2H-gallium antimonide by r2SCAN+rVV10 → E_nonpolar − E_polar 317 meV per atom
silicon carbide in P3m1, No. 156 by DFT (r2SCAN) → E_nonpolar − E_polar 765 meV per atom